First-principles data

formula & symmetry & theory & remark & result \\
\hline
hexagonal CsScCl$_{3}$ & P6$_{3}$/mmc & r²SCAN+rVV10 & - & field gradient Vzz (Cs) -0.21 ×10²¹ V/m²; field gradient's asymmetry (Cs) 0.00; quadrupole coupling size (Cs) 0.018 MHz; highest NQR line (Cs) 0.004 MHz; field gradient Vzz (Sc) -4.87 ×10²¹ V/m²; field gradient's asymmetry (Sc) 0.00 \\
K2Li2TeSe & Pmc21 & DFT-PBEsol & - & energy of formation -1.10 eV/atom \\
hexagonal rubidium dibromoiodate & P6$_{3}$/mmc & WC & without LO-TO splitting & top optical phonon 208 cm-1 \\
(031) orthorhombic TiNbOs surface & Cmcm & DFT-r2SCAN & - & surface energy 3.02 J/m2 \\